Computed values

MgFeO(PO4) [Cc] | r2SCAN+U | K0 121 GPa